Computed values

With DFT (r2SCAN), we obtain for La3CoTe (P63/m) a Curie temperature of 596 K, a mean field temperature of 1140 K, a Curie Weiss temperature of 1140 K and a magnon bandwidth of 367 meV.

Calculations on CuFe2Rh3S8 (R3m) with DFT (r2SCAN) yield a Curie temperature of 441 K, a mean field temperature of 726 K, a Curie Weiss temperature of -819 K and a magnon bandwidth of 90 meV.

Calculations on Pt2AlCrO8 (Immm) with DFT (r2SCAN) yield a Curie temperature of 74 K, a mean field temperature of 125 K, a Curie Weiss temperature of 125 K and a magnon bandwidth of 94 meV.

Calculations on Co₄ZrSc (F4̄3m, #216) with DFT (r2SCAN) yield a Curie temperature of 542 K, a mean field temperature of 897 K, a Curie Weiss temperature of 897 K and a magnon bandwidth of 687 meV.

With r2SCAN+U, we obtain for MnAcTeO₆ (Cc, #9) a Curie temperature of 7.6 K, a mean field temperature of 10 K, a Curie Weiss temperature of 10 K, a magnon bandwidth of 2.1 meV, a spin wave stiffness of 6.0 meV Å² and an exchange stiffness of 0.08 pJ/m.

Calculations on BaScV2O8 (P-3m1) with DFT (r2SCAN) yield a Curie temperature of 84 K, a mean field temperature of 129 K, a Curie Weiss temperature of 128 K and a magnon bandwidth of 708 meV.

Calculations on WTiCrO₆ (P4₂nm, #102) with r2SCAN+U yield a Curie temperature of 87 K, a mean field temperature of 149 K, a Curie Weiss temperature of 92 K, a magnon bandwidth of 113 meV, a spin wave stiffness of 54 meV Å² and an exchange stiffness of 0.91 pJ/m.

With DFT (r2SCAN), we obtain for AgI₂Cl₄ (Imm2, #44) a Curie temperature of 22 K, a mean field temperature of 117 K and a Curie Weiss temperature of 115 K.